First-principles data

- half-Heusler NiMgSb, (110) surface plane, top layer NiMgSb, then NiMgSb: r2SCAN surface energy per unit area 1.10 J m-2
- K$_4$Si$_{23}$ clathrate, (111) surface plane: r2SCAN surface energy per unit area 0.73 J m-2
- SnK$_3$OF$_5$ in P2$_1$, #4, (10$\bar{1}$) surface plane: r2SCAN surface energy per unit area 0.33 J m-2
- Al$_3$AgAs$_2$Te$_2$ in Fmm2, #42, (112) surface plane: r2SCAN surface energy per unit area 0.51 J m-2
- W$_3$VN$_4$ in Imm2, #44, (100) surface plane, film thickness 4.2 Å: PBEsol surface energy per unit area 2.66 J m-2
- Cu2Al in I4/mmm, (103) surface: r2SCAN surface energy per unit area 1.59 J m-2
- Cd$_2$OS in I$\bar{4}$2d, #122, (110) surface plane, film thickness 7.7 Å: LDA (remark: doubtful: it includes the strain energy of another functional's geometry) surface energy per unit area 0.65 J m-2
- Ru$_2$BaO$_6$ in P$\bar{3}$1m, #162, (11$\bar{2}$2) surface plane: r2SCAN surface energy per unit area 0.76 J m-2